First-principles data

When In2Al2As3Sb [R3m, #160] is calculated with PBEsol, the unit cell volume (hexagonal axes) is 646.9 Å³, the number of formula units Z is 3 and the volume per atom is 26.95 Å³. When Al8P7As [P3m1] is calculated with PET-OMat-S (machine-learned potential), the cell volume V (16 atoms) is 339.1 Å³ and the volume per atom is 21.19 Å³. When WNi3Cu2 [Pmc21] is calculated with r2SCAN, the volume of the conventional unit cell is 832.3 Å³ and the number of atoms in the cell is 72. When YCoSi [P4/nmm, #129] is calculated with SevenNet-l3i5 (machine-learned potential), the unit cell volume (Z = 2) is 105.6 Å³. When Hf2ZrNbO8 [Amm2, #38] is calculated with MACE-MPA-0 (machine-learned potential), the cell volume is 270.5 Å³, the number of formula units Z is 2 and the volume per atom is 11.27 Å³. When Cd3HgSTe3 [P3m1, #156] is calculated with r2SCAN, the unit-cell volume is 261.8 Å³ and the number of atoms in the cell is 8. When aluminum tetraoxycarbide (Al4CO4) [Cmc2_1, #36] is calculated with r2SCAN+rVV10, the unit cell volume (36 atoms) is 442.4 Å³. We ran HSE06 on InB3O6 [C2, #5] and found that its unit-cell volume is 240.8 Å³, its number of formula units Z is 2 and its volume per atom is 12.04 Å³.